V4MnRu5 in P4/mmm by r2SCAN meta-GGA => electrons per atom (filled shells, V 3d) 3.8, band centre from the Fermi level (filled shells, V 3d) -2.87 eV, electrons per atom (filled shells, Mn 3d) 5.5, band centre from the Fermi level (filled shells, Mn 3d) -2.93 eV, electrons per atom (filled shells, Ru 4d) 7.3, band centre from the Fermi level (filled shells, Ru 4d) -3.44 eV
LaAu3(CN)6·3H2O in P63/mcm by r2SCAN+rVV10 => hole mass (in the ab plane) 0.74 m_e, hole mass (along c) 39 m_e
TlNbO3 in R-3 by r2SCAN+rVV10 => bulk over shear modulus 2.13, longitudinal sound speed 3.41 km/s, transverse sound speed 1.83 km/s, mean sound speed 2.05 km/s, Debye temperature 239 K, minimum lattice thermal conductivity 0.61 W/(m K)
PtPb in P6_3/mmc, (10-11) face, outermost layer Pb, subsurface Pt and, on the other side, outermost layer Pt, subsurface Pb by r2SCAN meta-GGA => mean surface energy 0.96 J/m², mean tensile surface stress averaged over directions 0.7 N/m
amorphous Sn44Si29Zn15In12 oxide by r2SCAN+rVV10 (remark: a learned potential made the glass) => Cahill-Pohl minimum thermal conductivity at 300 K 0.95 W/(m K), Cahill-Pohl minimum thermal conductivity at high temperature 1.1 W/(m K), longitudinal speed of sound 5.07 km/s, transverse speed of sound 2.68 km/s
P63/mmc Pt2B(10-10) on P4/nmm NdSF(001) by r2SCAN+rVV10 (remark: this method failed a lab check: work of separation) => work of separation 1.09 J/m²
BaMn2FeSi2O9 in C2, at 300 K by r2SCAN+U => lattice thermal conductivity within one 100 nm grain (a) 0.81 W/(m K), lattice thermal conductivity within one 100 nm grain (b) 1.5 W/(m K), lattice thermal conductivity within one 100 nm grain (c) 1.8 W/(m K)
CsRb2AsS4 in I-42m by r2SCAN+rVV10 => electron mass (in the ab plane) 1.0 m_e, electron mass (along c) 0.94 m_e